We ran a dielectric-dependent hybrid + SOC on the interface of β-(Al$_{x}$Ga$_{1-x}$)$_{2}$O$_{3}$ (x = 0.625) with β-AlIn$_{x}$Ga$_{1-x}$O$_{3}$ (x = 0.25) on a (−201) β-AlIn$_{0.25}$Ga$_{0.75}$O$_{3}$ substrate and found that its conduction band offset E$_{c}$(β-AlIn$_{0.25}$Ga$_{0.75}$O$_{3}$) − E$_{c}$(β-Al$_{1.25}$Ga$_{0.75}$O$_{3}$) is -0.388 eV, its theoretical band gap E$_{g}$ of β-Al$_{1.25}$Ga$_{0.75}$O$_{3}$ is 6.416 eV and its theoretical band gap E$_{g}$ of β-AlIn$_{0.25}$Ga$_{0.75}$O$_{3}$ is 5.769 eV.

We ran a dielectric-dependent hybrid + SOC on the interface of KTa$_{x}$Nb$_{1-x}$O$_{3}$ (x = 0.75) with K$_{x}$Ag$_{1-x}$NbO$_{3}$ (x = 0.5) on a (001) LaGa$_{0.75}$Lu$_{0.25}$O$_{3}$ substrate (remark: this method failed a lab check: barrier for electrons) and found that its conduction band offset E$_{c}$(K$_{0.5}$Ag$_{0.5}$NbO$_{3}$) − E$_{c}$(KTa$_{0.75}$Nb$_{0.25}$O$_{3}$) is -0.346 eV.

We ran HSE06 + SOC on the interface of Si$_{1-x}$Ge$_{x}$ (x = 0.875) with Si$_{0.78125}$Ge$_{0.15625}$Sn$_{0.0625}$ on a (001) Si$_{0.25}$Ge$_{0.75}$ substrate and found that its conduction band offset E$_{c}$(Si$_{0.78125}$Ge$_{0.15625}$Sn$_{0.0625}$) − E$_{c}$(Si$_{0.125}$Ge$_{0.875}$) is -0.480 eV, its valence band offset E$_{v}$(Si$_{0.125}$Ge$_{0.875}$) − E$_{v}$(Si$_{0.78125}$Ge$_{0.15625}$Sn$_{0.0625}$) is 0.405 eV, its theoretical band gap E$_{g}$ of Si$_{0.125}$Ge$_{0.875}$ is 0.856 eV and its theoretical band gap E$_{g}$ of Si$_{0.78125}$Ge$_{0.15625}$Sn$_{0.0625}$ is 0.782 eV.

We ran a dielectric-dependent hybrid + SOC on the interface of SrZr$_{x}$Ti$_{1-x}$O$_{3}$ (x = 0.75) with Ca$_{x}$Pb$_{1-x}$SnO$_{3}$ (x = 0.5) on a (001) SrZr$_{0.75}$Ti$_{0.25}$O$_{3}$ substrate (remark: this method failed a lab check: barrier for electrons) and found that its conduction band offset E$_{c}$(Ca$_{0.5}$Pb$_{0.5}$SnO$_{3}$) − E$_{c}$(SrZr$_{0.75}$Ti$_{0.25}$O$_{3}$) is -0.512 eV.

When the interface of AlAs with Al$_{0.25}$Ga$_{0.75}$As$_{0.625}$Sb$_{0.375}$ on a (001) GaAs substrate is calculated with HSE06 + SOC, the conduction band offset E$_{c}$(Al$_{0.25}$Ga$_{0.75}$As$_{0.625}$Sb$_{0.375}$) − E$_{c}$(AlAs) is 0.231 eV, the valence band offset E$_{v}$(AlAs) − E$_{v}$(Al$_{0.25}$Ga$_{0.75}$As$_{0.625}$Sb$_{0.375}$) is -1.02 eV, the theoretical band gap E$_{g}$ of AlAs is 1.97 eV and the theoretical band gap E$_{g}$ of Al$_{0.25}$Ga$_{0.75}$As$_{0.625}$Sb$_{0.375}$ is 1.18 eV.

We ran HSE06 + SOC on the interface of Al$_{x}$Ga$_{1-x}$As (x = 0.9375) with In$_{x}$Ga$_{1-x}$As (x = 0.1875) on a (001) GaAs substrate and found that its conduction band offset E$_{c}$(In$_{0.1875}$Ga$_{0.8125}$As) − E$_{c}$(Al$_{0.9375}$Ga$_{0.0625}$As) is -0.313 eV, its valence band offset E$_{v}$(Al$_{0.9375}$Ga$_{0.0625}$As) − E$_{v}$(In$_{0.1875}$Ga$_{0.8125}$As) is -0.621 eV, its theoretical band gap E$_{g}$ of Al$_{0.9375}$Ga$_{0.0625}$As is 1.968 eV and its theoretical band gap E$_{g}$ of In$_{0.1875}$Ga$_{0.8125}$As is 1.035 eV.